r2SCAN meta-GGA run on orthorhombic ditantalum pentoxide (Pmmn), evaluated at temperature T = 600 K finished: ω at 50% κ_ph accumulation = 98 cm-1, ω at 90% κ_ph accumulation = 376 cm-1
r2SCAN meta-GGA run on cubic As3Ga4N (P-43m), evaluated at temperature T = 600 K finished: ω at 50% κ_ph accumulation = 55 cm-1, ω at 90% κ_ph accumulation = 116 cm-1